Calculated properties

Compound & Symmetry & Method & States at the Fermi level [per eV per atom] \\
\hline
TaTi2ZrN4 & P2/m, no. 10 & r²SCAN & 0.41 \\
IrRhNbMg & F-43m, no. 216 & r²SCAN & 0.81 \\
Ti4W2Ge5 & Ibam & r²SCAN & 0.49 \\
ZnLa5Si3 & P-62m, no. 189 & r²SCAN & 0.71 \\
Gd5Sn3O & I4/mcm & r²SCAN & 0.33 \\
Sn13Rh4La3 & Pm-3n, no. 223 & r²SCAN & 0.30 \\
Pd6In2B & P4/mmm & r²SCAN & 0.38 \\
IrRu5V4 & C2/m, no. 12 & r²SCAN & 0.65 \\
CoIr6Zn & C2/m & r²SCAN & 0.65 \\
Ga2Ru3Ge & Cmmm, no. 65 & r²SCAN & 0.68 \\
CuZr3 & Cmcm, no. 63 & r²SCAN & 1.11 \\
Ga8Pt3Ca3 & C2/m, no. 12 & r²SCAN & 0.32 \\
LaIr3 & R-3m & r²SCAN & 0.81 \\
Ni8Si2As & C2/m, no. 12 & r²SCAN & 0.58 \\
AuScAs2 & P4/nmm, no. 129 & r²SCAN & 0.33 \\
FeMn2V8 & C2/m, no. 12 & r²SCAN & 0.53 \\